DFT results

witherite (BaCO3) was studied in r2SCAN+rVV10, where its total magnetic moment equals 0.00 μB/formula unit.

Within TM, α-BiFeO3 is found to have a magnetic moment of 0.00 μB per formula unit.

Within DFT (r2SCAN), Mg26CrO27 (space group I4/mmm) (remark: the magnetic order is undecided) is found to have a magnetic moment per formula unit of 4.00 μB.

Within hybrid DFT (HSE06), Ba2OsInO6 (space group Fm-3m) (remark: not the ground state) is found to have a total spin moment of 3.0 μB/formula unit.

Within DFT (r2SCAN), Cr3Pt2Pd5 (space group P4/mmm) (remark: another spin order may be lower) is found to have a total spin moment per formula unit of 10.94 μB.

CeThN2 (space group R-3m) was studied in DFT (r2SCAN) (remark: the magnetic order is undecided), where its net moment equals 0.00 μB/formula unit.

Within DFT (PBE), Co2GeSi (space group Pmn2_1) (remark: another spin order may be lower) is found to have a magnetic moment per formula unit of 0.65 μB.

V4ZrS10 (space group P-3m1) was studied in DFT (LDA) (remark: another spin order may be lower), where its net magnetic moment equals 2.82 μB per formula unit.